crystal  symmetry  case  functional  calculated band gap [eV]
copper magnesium indium selenide (CuMg2InSe4)  Cm, no. 8  -  HSE06  1.0
KNiMoO4F  C2/c, no. 15  -  HSE06  4.7
Ti-Mo-Co compound Ti5Mo4Co  P4/mmm, no. 123  -  SOGGA  0.0
Cu3AgHg2Si2S8  P1, no. 1  -  HSE06  1.7
calcium magnesium molybdenum oxide (Ca2MgMoO6)  C2/m, no. 12  -  HSE06  3.7
Au-Cu-Co-Sn compound AuCuCoSn  P3m1, no. 156  pressure: 15 GPa  PBEsol  0.0
Rb2Mg2PBi  P4mm, no. 99  same cell size and shape as K2Mg2PBi  r2SCAN  1.4
C6H18Cl4N2Pt  P21/c, no. 14  -  r2SCAN+rVV10  2.4